[r2SCAN+rVV10] Rb3HSe (space group Pm-3m): convex hull distance ΔE_hull = 26 meV/atom, cohesive energy = 2.35 eV atom⁻¹, mass density = 3.63 g/cm3
[r2SCAN+rVV10] Pu₂MgTl₃S₆ (space group C2/m, monoclinic): convex hull distance ΔE_hull = 25 meV/atom, cohesive energy = 4.24 eV atom⁻¹, mass density = 7.21 g/cm3, formation energy with SOC = -1.313 eV atom⁻¹
[r2SCAN+U+rVV10] V₆MgO₅F₁₉ (space group P1, triclinic): convex hull distance ΔE_hull = 60 meV/atom, mass density = 3.34 g/cm3
[r2SCAN+rVV10] C₂₈H₂₈CuN₂O₈ (space group P1̄, triclinic): convex hull distance ΔE_hull = 183 meV/atom, cohesive energy = 5.02 eV atom⁻¹, mass density = 1.58 g/cm3
[r2SCAN+rVV10] Ca₅Si₂Te₂ (space group Cmce, orthorhombic): convex hull distance ΔE_hull = 0.0 meV/atom, cohesive energy = 4.06 eV atom⁻¹, mass density = 3.43 g/cm3, formation energy with SOC = -1.199 eV atom⁻¹
[r2SCAN] CuHo₂BaO₅ (space group Pnma, orthorhombic) (remark: 4f levels left out): convex hull distance ΔE_hull = 0.0 meV/atom, mass density = 8.37 g/cm3, M_tot (excl. 4f) = 0.00 μB per formula unit
[r2SCAN] Pm₂Pb₂O₇ (space group Fd3̄m, cubic) (remark: 4f levels left out): convex hull distance ΔE_hull = 0.0 meV/atom, mass density = 8.51 g/cm3, formation energy with SOC = -2.260 eV atom⁻¹
[r2SCAN+rVV10] USn2Cl8 (space group C2/m): convex hull distance ΔE_hull = 42 meV/atom, cohesive energy = 3.76 eV atom⁻¹, mass density = 3.79 g/cm3, formation energy with SOC = -1.623 eV atom⁻¹
[r2SCAN] ordered BeGe₀.₅Si₀.₅N₂ (space group I4̄, tetragonal): convex hull distance ΔE_hull = 7 meV/atom, cohesive energy = 5.49 eV atom⁻¹, mass density = 4.15 g/cm3
[r2SCAN] K3PaSn2O6 (space group P-3m1): convex hull distance ΔE_hull = 0.0 meV/atom, cohesive energy = 5.06 eV atom⁻¹, mass density = 4.95 g/cm3, formation energy with SOC = -2.356 eV atom⁻¹
[r2SCAN+rVV10] NbS2 (space group P-6m2): convex hull distance ΔE_hull = 28 meV/atom, cohesive energy = 5.51 eV atom⁻¹, mass density = 4.04 g/cm3 [experiment: NbS2 (phase not stated): cohesive energy = 5.68 eV per atom; NbS2 (rhombohedral, R3m): density = 4.4 g/cm³ (298 K)]
[r2SCAN] AlLiB₁₄ (space group Imma, orthorhombic): convex hull distance ΔE_hull = 0.0 meV/atom, cohesive energy = 5.93 eV atom⁻¹, mass density = 2.51 g/cm3 [experiment: density = 2.46 g/cm³ (orthorhombic, 300 K)]
[r2SCAN+rVV10] Sr3CeTh2P6 (space group C2/m): convex hull distance ΔE_hull = 1 meV/atom, cohesive energy = 5.26 eV atom⁻¹, mass density = 5.37 g/cm3, formation energy with SOC = -1.587 eV atom⁻¹
[r2SCAN+U] CoAcCsO₄ (space group P2₁/m, monoclinic): convex hull distance ΔE_hull = 74 meV/atom, mass density = 5.65 g/cm3, formation energy with SOC = -2.115 eV atom⁻¹
[r2SCAN+rVV10] HgCuKBr₄ (space group P2₁/m, monoclinic): convex hull distance ΔE_hull = 39 meV/atom, cohesive energy = 2.55 eV atom⁻¹, mass density = 5.21 g/cm3, formation energy with SOC = -0.870 eV atom⁻¹
[r2SCAN+rVV10] ZrSe₂S (space group P2₁/m, monoclinic): convex hull distance ΔE_hull = 45 meV/atom, cohesive energy = 4.90 eV atom⁻¹, mass density = 4.97 g/cm3
[r2SCAN+rVV10] CsBe2NpCl8 (space group R-3): convex hull distance ΔE_hull = 55 meV/atom, cohesive energy = 4.07 eV atom⁻¹, mass density = 3.59 g/cm3, formation energy with SOC = -2.054 eV atom⁻¹
[r2SCAN+rVV10] K₂SeI₆ (space group I4/m, tetragonal): convex hull distance ΔE_hull = 25 meV/atom, cohesive energy = 2.22 eV atom⁻¹, mass density = 4.39 g/cm3, formation energy with SOC = -0.740 eV atom⁻¹
[r2SCAN] delta′-strontium metasilicate: convex hull distance ΔE_hull = 26 meV/atom, cohesive energy = 6.24 eV atom⁻¹, mass density = 3.98 g/cm3 [experiment: SrSiO3 (hexagonal SrSiO3): density = 3.65 g/cm³ (single crystal)]
[r2SCAN+rVV10] ordered Rb₀.₅Li₁.₅Te (space group C2/m, monoclinic): convex hull distance ΔE_hull = 39 meV/atom, cohesive energy = 2.96 eV atom⁻¹, mass density = 3.55 g/cm3, formation energy with SOC = -1.170 eV atom⁻¹
[r2SCAN+rVV10] ordered Ba₀.₇₅Sr₀.₂₅Br₂ (space group I4/mmm, tetragonal): convex hull distance ΔE_hull = 30 meV/atom, cohesive energy = 4.20 eV atom⁻¹, mass density = 4.33 g/cm3
[r2SCAN] Mn₅RbS₈ (space group P1, triclinic): convex hull distance ΔE_hull = 14 meV/atom, cohesive energy = 3.89 eV atom⁻¹, mass density = 3.66 g/cm3
[r2SCAN+U] V₂O₃F₃ (space group P1, triclinic): convex hull distance ΔE_hull = 21 meV/atom, mass density = 3.46 g/cm3
[r2SCAN+U] Rb2BaPu2O7 (space group I4/mmm): convex hull distance ΔE_hull = 0.0 meV/atom, mass density = 7.04 g/cm3
[r2SCAN] LaYP₂O₈ (space group P3̄m1, trigonal): convex hull distance ΔE_hull = 111 meV/atom, cohesive energy = 6.32 eV atom⁻¹, mass density = 4.03 g/cm3
[r2SCAN] Tl₃LiO₄ (space group I4̄2m, tetragonal): convex hull distance ΔE_hull = 106 meV/atom, cohesive energy = 3.31 eV atom⁻¹, mass density = 8.61 g/cm3, formation energy with SOC = -0.877 eV atom⁻¹
[r2SCAN+rVV10] C10H12Cu2N10O2 (space group P21/c): convex hull distance ΔE_hull = 234 meV/atom, cohesive energy = 4.73 eV atom⁻¹, mass density = 2.04 g/cm3
[r2SCAN+U] Sr3MnTa2O9 (space group P-3m1): convex hull distance ΔE_hull = 0.0 meV/atom, mass density = 6.86 g/cm3, formation energy with SOC = -3.226 eV atom⁻¹
[r2SCAN+rVV10] bismuth chloride (BiCl₃) (space group Pnma, orthorhombic): convex hull distance ΔE_hull = 10 meV/atom, cohesive energy = 2.84 eV atom⁻¹, mass density = 5.04 g/cm3, formation energy with SOC = -1.117 eV atom⁻¹ [experiment: BiCl3 (Pna21): cohesive energy = 951.2 kJ/mol (298.15 K, enthalpy of atomisation at 298 K); BiCl3 (phase not stated): density = 4.75 g/cm³ (298 K), formation enthalpy = -379.1 kJ/mol (298 K)]
[r2SCAN] K3(O2)2Cl (space group Immm): convex hull distance ΔE_hull = 39 meV/atom, cohesive energy = 3.13 eV atom⁻¹, mass density = 2.13 g/cm3
[r2SCAN] PuNp₃Rb₄O₁₂ (space group Fmmm, orthorhombic): convex hull distance ΔE_hull = 49 meV/atom, cohesive energy = 5.61 eV atom⁻¹, mass density = 7.65 g/cm3, formation energy with SOC = -2.973 eV atom⁻¹
[r2SCAN+rVV10] Cs₂SiS₃ (space group C2/m, monoclinic): convex hull distance ΔE_hull = 0.0 meV/atom, cohesive energy = 3.96 eV atom⁻¹, mass density = 3.32 g/cm3